First-principles data

Cu₅Ir₃ in #166 / DFT (r2SCAN) / unit-cell volume (hexagonal axes): 306.7 Å³ / number of formula units Z: 3 / volume per atom: 12.78 Å³
MnNi3Al2 in P-3m1 / SevenNet-l3i5 (machine-learned potential) / unit-cell volume: 144.9 Å³ / number of formula units Z: 2 / volume per atom: 12.08 Å³
MnNbTaW in #216 / DFT (r2SCAN) / volume of the conventional unit cell (Z = 4): 251.5 Å³
Co₂CuMo in #139 / HSE03 / volume of the unit cell: 92.17 Å³ / number of atoms in the cell: 8
AuMnPtRh in #47 / DFT (r2SCAN) / volume of the unit cell: 60.61 Å³ / number of atoms in the cell: 4 / volume per atom: 15.15 Å³
O₅Pr₂S₂Ti₂ in #139 / hybrid DFT (HSE06) / unit-cell volume (Z = 2): 346.1 Å³
lanthanum monogermanide in #63 / DFT (r2SCAN) / volume of the unit cell (16 atoms): 431.0 Å³
FeIrRh₆ in #225 / DFT (r2SCAN) / volume of the conventional unit cell: 437.4 Å³ / number of atoms in the cell: 32
As₇Gd₂Ru₁₂ in #147 / PBE+U / cell volume V (Z = 1): 334.5 Å³
GaPt₂SbTi₂ in #122 / DFT (r2SCAN) / volume of the conventional unit cell (24 atoms): 450.2 Å³
Ag₄Al₅Ni in #156 / PET-OMat-S (machine-learned potential) / unit cell volume (10 atoms): 160.9 Å³
Pb4S2SeTe in Pmmm / DFT-PBEsol / unit cell volume: 227.6 Å³ / number of atoms in the cell: 8 / volume per atom: 28.45 Å³
Cu2MoO4 in P4/nbm / DFT (r2SCAN) / volume of the conventional unit cell (Z = 2): 187.7 Å³ / volume per atom: 13.41 Å³
UHfTc2 in Fm-3m / DFT-PBE / unit-cell volume: 293.6 Å³ / number of atoms in the cell: 16 / volume per atom: 18.35 Å³
tetragonal As₂BaNi₂ in #139 / r²SCAN+rVV10 / volume of the unit cell (10 atoms): 197.6 Å³
hexagonal Na3Sb in P63/mmc / DFT-PBE / cell volume (Z = 2): 237.2 Å³
Ag₄Zn₃ in #139 / r²SCAN+rVV10 / cell volume: 216.9 Å³ / number of formula units Z: 2 / volume per atom: 15.49 Å³
SSnTe in #166 / HSE06+D3(BJ) / volume of the unit cell (hexagonal axes): 456.5 Å³ / number of formula units Z: 6
thortveitite-type cadmium pyroarsenate / DFT-PBEsol / unit cell volume (Z = 2): 306.4 Å³
O₆Sr₂TiZr in #225 / PET-OMat-S+D3(BJ) (machine-learned potential) / cell volume (40 atoms): 524.0 Å³
F₈SSi in #81 / HSE06+D3 / volume of the conventional unit cell (Z = 4): 693.6 Å³
Ba₂BiCa₂Hg₄Sb₃ in #8 / PET-MAD-S 1.6 (machine-learned potential) / unit cell volume (24 atoms): 753.4 Å³
MgTi2CrPt4 in I4/mmm / DFT (r2SCAN) / volume of the unit cell: 242.9 Å³ / number of formula units Z: 2
Fe₂GaLi₃O₆ in #164 / r²SCAN+U / unit cell volume (12 atoms): 108.4 Å³ / volume per atom: 9.030 Å³